Formula; Symmetry; Functional; Result
PbTi2SnS6; P4/mmm; GGA-PBEsol; "conventional cell volume (10 atoms) 206.6 Å³; volume per atom 20.66 Å³"
In3BiTe2; I4/mmm; MACE-MPA-0 (machine-learned potential); "conventional cell volume 372.9 Å³; number of atoms in the cell 12"